DFT results

* Au/Pd(111) with an interlayer of Ag: VASP (RPBE) d-band centroid -3.45 eV, minimum exchange energy with the second layer 0.10 eV, deviation of OH above the scaling line 0.07 eV, overpotential for ORR 0.952 V